Simulation summary

compound	space group	functional	remark	magnetic moment per formula unit [μB]
Rb2TlTb3S6	C2/m	r²SCAN	another spin order may be lower	18.0
Ba6Al2O8(O2)	I4/m	r²SCAN	-	0.00
RuFe intermetallic	Pm-3m	GGA-PBEsol	other calculations of this phase find no net moment	2.98
GaZrMoO6 (gallium zirconium molybdenum oxide)	P4_2nm	r2SCAN+U	-	0.00
Zr3Co4Ge2Si2	Immm	r²SCAN	-	0.00
Ca6IrSb2	P-62m	r2SCAN+rVV10	-	0.00
Sn4P3 (tin phosphide)	R-3m	GGA-PBEsol	-	0.00
Mo3Co4Sn2	P-3m1	GGA-PBEsol	another spin order may be lower	5.77
Sc2Mn2Ni15 intermetallic	R-3m	r²SCAN	-	14.8
AgGaI4 (silver gallium iodide)	P-42c	r2SCAN+rVV10	-	0.00
Cs6Hg3F2 (cesium mercury fluoride)	P4/mbm	r2SCAN+rVV10	-	0.93
Cu2MgTiO4 (copper magnesium titanium oxide)	P2/m	r²SCAN	-	0.00